Task: estimate the r²SCAN result for CuGe₂Pt₇ (space group I4/mmm).
Answer: unscreened free-carrier plasma energy ħω_p 4.63 eV, unscreened plasma energy (minimum over polarisation directions) 4.52 eV, lowest bulk plasmon energy 21.95 eV, plasmonic figure of merit −ε′/ε″ at 633 nm 0.28, solar-weighted absorptance of an optically thick sample 33 % and light transmittance τ_v of a 10 nm layer 21 %

Task: estimate the r²SCAN result for La₄NiPd₃ (space group Pmm2).
Answer: bulk elastic modulus 68 GPa

Q: What does r²SCAN give for BInPdRh₂ (space group P4/mmm)?
A: The bulk elastic modulus is 197 GPa.

Q: What does LDA give for KAgTiF6 (space group P312)?
A: The mean atomic volume is 16 Å3/atom.

Task: estimate the r2SCAN+rVV10 result for Bi₂₄IrSe₂₄Te₂₃ (space group Cm).
Answer: theoretical bandgap 0.0 eV

Task: estimate the GW (G0W0 from r2SCAN) result for CuGaSSe (space group I2₁2₁2₁).
Answer: renormalisation factor Z at the valence-band maximum 0.71 and spectral weight of the quasiparticle peak at the CBM 0.78

Task: estimate the r2SCAN shifted to the HSE06 gap result for Bi₂CoHf₂Rh (space group Pm).
Answer: theoretical absorption onset relative to the band gap 0.20 eV, direct absorption onset at α = 10 μm⁻¹ 1.81 eV, α_dir(589 nm) 16 per μm and ideal solar cell efficiency for a 0.5 μm thick absorber with direct absorption only 25.7 %

Task: estimate the PBEsol result for Fe₅Ga (space group P4/mmm) (remark: without LO-TO splitting).
Answer: highest Γ-point phonon frequency 287 1/cm